First-principles data

## barium hexafluorozirconate (BaZrF6) [P21/c, #14], holes
r2SCAN + spin-orbit coupling results
remark: The holes are so heavy that they may hop rather than move in bands, which the calculation assumes
Seebeck coefficient α for a doping density of 1e+18/cm³ at 600 K: 830 μV K⁻¹
Seebeck coefficient α for a doping density of 1e+19/cm³ at 600 K: 632 μV K⁻¹
Seebeck coefficient α for a doping density of 1e+20/cm³ at 600 K: 434 μV K⁻¹
Seebeck coefficient α for a doping density of 1e+21/cm³ at 600 K: 236 μV K⁻¹

## O3SbSc [R3m, #160]
DFT-r2SCAN results
calculated band gap E_g: 3.93 eV